Q: What does r2SCAN give for As1 In1 Li1 in #164?
A: The ΔE$_{hull}$ is 0.0 meV/atom, the E$_{coh}$ per atom is 2.85 eV/atom and the ρ$_{calc}$ is 4.76 g/cm³.

Task: estimate the r²SCAN+rVV10 result for C$_{16}$H$_{10}$O$_{2}$S in #2.
Answer: ΔE$_{hull}$ 233 meV/atom, E$_{coh}$ per atom 5.42 eV/atom and ρ$_{calc}$ 1.49 g/cm³